DFT-HSE06 predicts that PrEr3S6 (P21/m) has a cell volume V (20 atoms) of 464.8 Å³.
DFT-r2SCAN gives La2Zn6SiGe (Amm2) a cell volume (20 atoms) of 380.2 Å³.
DFT-r2SCAN gives Sr3Ti2HfO9 (P-3m1) a unit cell volume of 188.6 Å³ and a number of formula units Z of 1.
DFT-PBE gives PdLiSi2 (Cmcm, No. 63) a unit cell volume of 259.7 Å³ and a number of atoms in the cell of 16.
DFT-PBEsol gives zinc-blende cadmium sulfide a cell volume (8 atoms) of 198.6 Å³.
PET-MAD-S 1.6 (machine-learned potential) predicts that tin ditelluride (Pa-3, No. 205) has a unit cell volume (12 atoms) of 439.6 Å³ and a volume per atom of 36.63 Å³.
DFT-HSE06 gives W5Al2 (R-3m, No. 166) a unit cell volume (hexagonal axes) of 327.4 Å³ and a number of formula units Z of 3.
DFT-PBE predicts that ilmenite-type LiNbO3 (R-3) has a unit cell volume (hexagonal axes, Z = 6) of 343.3 Å³.
PET-OMat-S (machine-learned potential) predicts that Ni4Pt2Fe (R-3m, No. 166) has a cell volume V (hexagonal axes) of 260.9 Å³, a number of atoms in the cell of 21 and a volume per atom of 12.43 Å³.
r²SCAN0 gives tetragonal potassium borohydride a unit cell volume of 142.9 Å³ and a number of formula units Z of 2.
DFT-PBE predicts that HfSi2 (P6422) has a unit cell volume (9 atoms) of 146.1 Å³ and a volume per atom of 16.23 Å³.
LAK predicts that K6RbCs2P3 (Pmmn, No. 59) has a volume of the unit cell (24 atoms) of 780.0 Å³.
DFT-PBE gives tin dioxide (Fd-3m, No. 227) a volume of the conventional unit cell (24 atoms) of 705.6 Å³ and a volume per atom of 29.40 Å³.
DFT-r2SCAN predicts that HfW2N4 (Pnnm) has a unit cell volume of 158.1 Å³, a number of atoms in the cell of 14 and a volume per atom of 11.29 Å³.
MACE-MPA-0 (machine-learned potential) gives ZnKAs (P63/mmc, No. 194) a unit cell volume of 166.7 Å³, a number of atoms in the cell of 6 and a volume per atom of 27.78 Å³.
MACE-MPA-0 (machine-learned potential) gives NiPd (R-3m, No. 166) a volume of the unit cell (hexagonal axes) of 80.32 Å³ and a number of atoms in the cell of 6.
DFT-PBE predicts that Cd2Ni3Co3C2 (P4mm, No. 99) has a unit cell volume of 113.4 Å³ and a number of atoms in the cell of 10.
DFT-r2SCAN predicts that CoNdH6 (R-3m, No. 166) has a conventional cell volume (hexagonal axes, 24 atoms) of 192.0 Å³.
r²SCAN+rVV10 predicts that sulvanite-type Cu3VTe4 (P-43m) has a cell volume V of 199.8 Å³ and a number of atoms in the cell of 8.
GFN1-xTB (tight binding) predicts that CSi7 (R3, No. 146) has a conventional cell volume (hexagonal axes) of 416.2 Å³, a number of atoms in the cell of 24 and a volume per atom of 17.34 Å³.
DFT-r2SCAN predicts that InHgNb4Ti2 (P4/mmm, No. 123) has a cell volume (8 atoms) of 147.2 Å³.
r²SCAN+U gives FeMnO2 (I41/a, No. 88) a volume of the unit cell of 339.5 Å³ and a number of formula units Z of 8.
DFT (LDA) predicts that Zn2ZrO4 (Imma) has a conventional cell volume of 320.3 Å³ and a number of atoms in the cell of 28.
HSE06+D3(BJ) predicts that BrI (Cmcm, No. 63) (remark: doubtful: it relaxed to a cell whose proportions differ from the given one's by over 8%) has a cell volume of 285.4 Å³ and a number of formula units Z of 4.
HSE12+SOC gives CoPdGeSi3 (R3m) a cell volume (hexagonal axes) of 258.4 Å³ and a number of atoms in the cell of 18.
DFT (LDA) predicts that InMg2CaO (P4/mmm, No. 123) has a volume of the conventional unit cell of 88.14 Å³, a number of atoms in the cell of 5 and a volume per atom of 17.63 Å³.
DFT-r2SCAN gives Hf2AgLaN4 (P-3m1, No. 164) a volume of the unit cell (Z = 1) of 117.4 Å³.
DFT (LDA) gives 1T-PtSe2 (P-3m1) a volume of the conventional unit cell of 58.00 Å³, a number of formula units Z of 1 and a volume per atom of 19.33 Å³.
DFT-r2SCAN predicts that Al3CrLa2 (P63/mmc, No. 194) has a conventional cell volume of 270.5 Å³ and a number of atoms in the cell of 12.
r²SCAN+U gives SrLaMnSbO6 (Pc) a volume of the unit cell (20 atoms) of 265.4 Å³.
DFT-PBEsol gives In3TeSeS2 (P1) a cell volume (Z = 1) of 171.9 Å³.
Tersoff (force field) gives carbon (Fd-3m, No. 227) a conventional cell volume of 45.34 Å³ and a number of atoms in the cell of 8.